Simulation summary

rhombohedral HgZnSeTe in R3m, no. 160 by LDA → cell volume (hexagonal axes) 334.9 Å³, number of formula units Z 3, volume per atom 27.90 Å³
tetragonal Rb2BaIrO4 in P-4m2, no. 115 by HSE06 → cell volume (Z = 1) 152.4 Å³